Computed values

Task: estimate the r²SCAN result for monoclinic Ag3CuF6 (silver copper fluoride) in P21/c, monoclinic.
Answer: crystallographic density Dx 6.21 g/cm3, energy above the lowest-energy combination of other phases -19 meV per atom and atomization energy per atom 3.22 eV atom⁻¹

Task: estimate the r²SCAN result for amorphous Cu50Mo50 (remark: a learned potential made the glass; the alloy has partly unmixed; some cells are partly ordered).
Answer: mass density ρm 9.50 g/cm3

Task: estimate the r²SCAN result for NaGaH2 in Cmcm.
Answer: crystallographic density Dx 2.759 g/cm3, ⟨dNN⟩ 1.823 Å, unit-cell edge length a 4.832 Å, unit cell dimension b 10.90 Å, unit-cell parameter c 4.331 Å and average of the 6 shortest interatomic distances from the Na site 2.449 Å

Q: What does r²SCAN give for tetragonal intermetallic ScCoGa5 in P4/mmm, tetragonal?
A: The crystallographic density Dx is 6.81 g/cm3, the energy above the lowest-energy combination of other phases is -22 meV per atom, the atomization energy per atom is 3.71 eV atom⁻¹ and the D(EF) is 0.29 per eV per atom.

Q: What does r2SCANh give for triclinic Cu15PdGa16Se16S15I in P1, triclinic?
A: The crystallographic density Dx is 5.12 g/cm3 and the energy above the lowest-energy combination of other phases is 39 meV per atom.

As measured, CoO (rock salt, Fm-3m) has a density of 6.438 g/cm³ (299 K, X-ray density).
Q: What does r2SCAN+U give for hexagonal CoO (cobalt oxide) in P63/mmc, hexagonal?
A: The crystallographic density Dx is 6.40 g/cm3 and the energy above the lowest-energy combination of other phases is 106 meV per atom.

Q: What does r²SCAN give for Y4Al4O11 in P1?
A: The crystallographic density Dx is 5.23 g/cm3, the energy above the lowest-energy combination of other phases is 82 meV per atom and the atomization energy per atom is 6.72 eV atom⁻¹.

Task: estimate the r²SCAN result for Ru2Ge in Pnma.
Answer: crystallographic density Dx 11.06 g/cm3, energy above the lowest-energy combination of other phases 99 meV per atom, atomization energy per atom 5.56 eV atom⁻¹ and D(EF) 0.79 per eV per atom

Task: estimate the r2SCAN+rVV10 result for orthorhombic ZnIn2SnP4 (zinc indium tin phosphide) in Pmn21, orthorhombic.
Answer: crystallographic density Dx 4.67 g/cm3, energy above the lowest-energy combination of other phases 12 meV per atom and atomization energy per atom 3.38 eV atom⁻¹

Q: What does r²SCAN give for ZrTi2N4 in P4122?
A: The crystallographic density Dx is 4.89 g/cm3, the energy above the lowest-energy combination of other phases is 150 meV per atom and the atomization energy per atom is 6.48 eV atom⁻¹.

Task: estimate the r²SCAN result for orthorhombic TiOI2 in Cmc21, orthorhombic.
Answer: crystallographic density Dx 2.91 g/cm3, energy above the lowest-energy combination of other phases 52 meV per atom and atomization energy per atom 4.26 eV atom⁻¹

Task: estimate the r2SCAN+D4 result for monoclinic La6(OH)As5F in P2/m, monoclinic (spin-unpolarized).
Answer: crystallographic density Dx 5.87 g/cm3 and D(EF) 0.234 per eV per atom

Task: estimate the r²SCAN result for triclinic Cu2Zn3O4 (copper zinc oxide) in P1, triclinic.
Answer: crystallographic density Dx 5.85 g/cm3, energy above the lowest-energy combination of other phases 122 meV per atom and atomization energy per atom 3.76 eV atom⁻¹

Task: estimate the r2SCAN+U+rVV10 result for monoclinic CrH2P3O10·2H2O in P2/c, monoclinic.
Answer: crystallographic density Dx 2.54 g/cm3

Q: What does r²SCAN give for trigonal Ti2In2C (titanium indium carbide) in P-3m1, trigonal (spin-unpolarized)?
A: The crystallographic density Dx is 6.74 g/cm3, the atomization energy per atom is 4.91 eV atom⁻¹ and the D(EF) is 0.574 per eV per atom.

When CdGeAs2 (I-42d) is measured, the density is 5.6 g/cm³ (crystalline state) and a = 5.943, c = 11.217 Å (tetragonal).
Q: What does r²SCAN give for chalcopyrite CdGeAs2?
A: The crystallographic density Dx is 5.503 g/cm3, the ⟨dNN⟩ is 2.496 Å, the unit-cell edge length a is 5.981 Å, the unit-cell parameter c is 11.30 Å and the mean interatomic distance between arsenic and its 4 nearest neighbouring atoms is 2.547 Å.

Task: estimate the r²SCAN result for Hf19C12Te5 in P2/m.
Answer: crystallographic density Dx 12.09 g/cm3, energy above the lowest-energy combination of other phases 74 meV per atom, atomization energy per atom 7.12 eV atom⁻¹ and D(EF) 0.29 per eV per atom

Q: What does r²SCAN give for tetragonal TaCuSi (tantalum copper silicide) in I4/mmm, tetragonal?
A: The crystallographic density Dx is 10.95 g/cm3, the energy above the lowest-energy combination of other phases is 12 meV per atom, the atomization energy per atom is 5.94 eV atom⁻¹ and the D(EF) is 0.17 per eV per atom.

Task: estimate the r2SCAN+rVV10 result for a-Ga0.39Al0.31Zn0.3Ox (remark: a learned potential made the glass).
Answer: dens. 4.649 g/cm3, Young modulus 108.279 GPa, mean coordination of the cations 4.393, average distance between bonded atoms 1.885 Å and formation energy per atom (E_form) -2.290 eV atom⁻¹

Task: estimate the r2SCAN+rVV10 result for a-Al0.75Hf0.1Zr0.1Si0.05Ox (remark: a learned potential made the glass).
Answer: mass density ρm 4.14 g/cm3

Q: What does r2SCAN+rVV10 give for PNO5 in P21/m?
A: The crystallographic density Dx is 2.63 g/cm3, the energy above the lowest-energy combination of other phases is 20 meV per atom and the atomization energy per atom is 4.39 eV atom⁻¹.

Q: What does r²SCAN give for hexagonal Ca3RuN3 (calcium ruthenium nitride) in P63/m, hexagonal?
A: The crystallographic density Dx is 3.80 g/cm3.

Q: What does r2SCAN+rVV10 give for monoclinic SiAsSe in C2, monoclinic?
A: The crystallographic density Dx is 4.01 g/cm3, the energy above the lowest-energy combination of other phases is 8 meV per atom and the atomization energy per atom is 3.83 eV atom⁻¹.

Q: What does r2SCAN+rVV10 give for W2S3 in P21/m (no spin)?
A: The crystallographic density Dx is 9.39 g/cm3, the atomization energy per atom is 5.82 eV atom⁻¹ and the D(EF) is 0.248 per eV per atom.